Calculated properties

| Formula | Symmetry | System | Method | Remark | Result |
|---|---|---|---|---|---|
| CaBa3S4 | Cmmm, no. 65 | - | mBEEF | - | hole mass (harmonic mean over directions) 0.671 m_e |
| Zn2SeS | P-4m2, no. 115 | 3 + 3 superlattice | DFT-PBEsol | - | hole mass (harmonic mean over directions) 0.316 m_e |
| ZnTa2O6 | P42/mnm | - | TASK | - | hole mass (harmonic mean over directions) 2.095 m_e |
| K4TlInCl6 | C2/m | - | DFT (LDA) | doubtful | hole mass (harmonic mean over directions) 1.081 m_e |
| YScNb2O8 | P2 | - | r2SCAN+D3(BJ) | doubtful | hole mass (harmonic mean over directions) 2.709 m_e |
| SiGe4 | R-3m, no. 166 | at 1.5 GPa | DFT-PBEsol | doubtful: the gap is so narrow that the bands may be inverted | hole mass (harmonic mean over directions) 0.061 m_e |
| Tl4C2Te5Se | C2 | - | HLE16 | - | hole mass (harmonic mean over directions) 1.010 m_e |
| Mg2Na2PAs | P4mm, no. 99 | - | DFT (r2SCAN) | - | hole mass (harmonic mean over directions) 0.418 m_e |
| SrV2O5 | Pmmn | - | HISS | doubtful | hole mass (harmonic mean over directions) 5.555 m_e |
| B2Al2NAs2P | P1, no. 1 | - | DFT (r2SCAN) | - | hole mass (harmonic mean over directions) 0.298 m_e; highest zone-centre vibration of the computed cell 768.8 cm⁻¹; energy of mixing from B2Al2NP3 and B2Al2NAs3 in the C2 structure -8.526 meV/atom |
| TlAgNa2F6 | R3, no. 146 | -3% biaxial strain in the (11-20) plane, other dimensions held | DFT (r2SCAN) | doubtful | hole mass (harmonic mean over directions) 9.128 m_e |
| Pb2SrSe3 | Immm, no. 71 | - | OFR2 | - | hole mass (harmonic mean over directions) 0.257 m_e |
| GaAl2InAsPSb2 | P1, no. 1 | 2 + 2 superlattice | DFT (r2SCAN) | - | hole mass (harmonic mean over directions) 0.182 m_e |
| Zn5MgTe6 | P3m1, no. 156 | - | N12 | - | hole mass (harmonic mean over directions) 0.256 m_e |
| Si2STe3 | Cm, no. 8 | - | DFT (LDA) | doubtful: the gap is so narrow that the bands may be inverted | hole mass (harmonic mean over directions) 0.914 m_e |
| AuLu3O6 | P-1, no. 2 | - | DFT (r2SCAN) | doubtful | hole mass (harmonic mean over directions) 1.599 m_e |